Simulation summary

formula, space group, case, method, remark, result
Sr6Co5O15, C2, at 300 K, r2SCAN+U, -, frequency at 50% cumulative lattice thermal conductivity 76 cm^-1; frequency at 90% cumulative lattice thermal conductivity 352 cm^-1
caesium silver bismuth bromide double perovskite, -, under an applied pressure of 4 GPa, DFT-HSE06, -, average volume per atom 32.6 A^3/atom
ZnSc2GeO6, R3, at 300 K, DFT-r2SCAN, -, phononic part of the thermal conductivity for heat flow along the crystallographic a axis 5.8 W/(m K); lattice thermal conductivity κl in the b direction 5.8 W/(m K); κ_lat (c axis) 5.7 W/(m K)
Li3FeF6, Pna21, -, r2SCAN+U, -, magnetic moment at the Fe site 4.08 μ_B
monoclinic CrFO4S, C2/c, -, DFT-HSE06, -, calculated minimum direct band gap 4.76 eV
"Fd-3m ZnAl2O4(100)/Pm-3m SrTiO3(100), coincidence cell 2", -, -, r2SCAN+rVV10, -, ideal work of separation 2.36 J m⁻²; minimum interfacial distance 1.87 Å; interface dipole potential step ΔV 1.56 eV
CdGa4P4Te, R3m, -, DFT-r2SCAN, without LO-TO splitting, ω_max(Γ) 371 cm^-1
a-Al-Si-Ta-Y-O (cation ratio Al:Si:Ta:Y = 38:30:25:7), -, -, a learned potential, -, density ρ 4.034 g/cc; number density 70.089 atoms/nm³; cation coordination number (average) 4.613
trigonal La3STe2, P-3m1, under an applied pressure of 2 GPa, DFT-HSE06, -, average volume per atom 29.8 A^3/atom
hexagonal AsPb3Zr5, P6_3/mcm, -, DFT-r2SCAN, -, per-atom electron population of the occupied As(4s) states 1.5; EF-referenced center of mass of the occupied As 4s partial DOS -11.92 eV; per-atom electron population of the occupied As(4p) states 3.6; EF-referenced center of mass of the occupied As 4p partial DOS -4.03 eV
MgCdS2, P3m1, -, DFT-r2SCAN, -, bandgap pressure coefficient αP 50.8 meV/GPa; calculated hydrostatic deformation potential of the gap (dE_g/dlnV) -3.04 eV; calculated derivative of the smallest direct gap with respect to ln V -3.04 eV; hydrostatic bulk modulus 59.8 GPa
monoclinic S2Se2Sn3, C2/m, -, r2SCAN+rVV10, -, elastic tensor component C44 1.5 GPa; elastic tensor component C55 6.0 GPa; elastic tensor component C66 21.8 GPa; elastic tensor component C15 0.2 GPa; elastic tensor component C25 0.0 GPa; elastic tensor component C35 -0.7 GPa
cubic In4La3Rh, Im-3m, -, BEEF-vdW, doubtful: the cell and its end members may not have kept one structure, mixing energy relative to RhIn and LaIn in the Pm-3m structure 248.9 meV/atom
Y3Si2, P4/mbm, -, "r2SCAN, from the optical spectrum", -, plasma frequency of the conduction electrons 2.68 eV
rhombohedral B8HgTi5, R-3m, -, DFT-r2SCAN, -, E_form -0.97 eV/atom
orthorhombic Al2Be2O5, C222_1, -, TASK, -, calculated min. direct gap minus Eg (TASK mGGA) 0.10 eV
monoclinic AcNp3O12Tl4, C2/m, -, r2SCAN+U, -, energy above hull (E_hull) 36 meV/atom; density ρ 9.51 g/cc
La3Ti3O8Se2, P21/m, -, DFT-HSE06, -, largest magnitude of the magnetisation integrated over one Ti-centred atomic sphere 0.65 μ_B
tetragonal BaIn2La5, P4/mmm, spin-orbit: if heavy, r2SCAN with the coupling to phonons, -, "r2SCAN electronic specific heat coefficient γ, including any spin-orbit correction 98.93 mJ/(mol K²)"
rhombohedral CsRhSe2, R3m, -, DFT-r2SCAN, -, calculated band gap 1.13 eV
cubic AgNb6Ta, Pm-3, -, DFT-r2SCAN, doubtful, dimensionless electron–phonon coupling λel-ph 2.195; average distance an electron travels between collisions at 300 K 0.762 nm
ZnO/Mg0.3125Cd0.1875Zn0.5O grown on ZnO(0001), -, -, HSE06 with spin–orbit coupling, -, ΔEc (Mg0.3125Cd0.1875Zn0.5O relative to ZnO) -0.059 eV; calculated band gap Eg of ZnO 2.472 eV; calculated band gap Eg of Mg0.3125Cd0.1875Zn0.5O 2.675 eV
monoclinic BCl4La4, C2/m, -, r2SCAN+rVV10, -, per-atom electron population of the occupied La(5d) states 2.0; EF-referenced center of mass of the occupied La 5d partial DOS -2.31 eV; per-atom electron population of the occupied La(4f) states 0.1; EF-referenced center of mass of the occupied La 4f partial DOS -2.41 eV; per-atom electron population of the occupied B(2p) states 2.3; EF-referenced center of mass of the occupied B 2p partial DOS -1.02 eV
orthorhombic Mg2Sc, Cmcm, -, DFT-r2SCAN, -, Re εr at 633 nm wavelength -6.6; ε″(633 nm) 17